DFT results

formula & symmetry & method & net magnetic moment [μB per formula unit] \\
\hline
HgIn₄As₄Se & R3m & r²SCANh & 0.00 \\
hafnium titanium nitride HfTi₄N & C2/c & r²SCAN & 0.00 \\
BaSbO2Cl & Cmcm & r²SCANh & 0.00 \\
Ti₁₅SiN₁₆ & Im3̄m & r²SCAN & 0.00 \\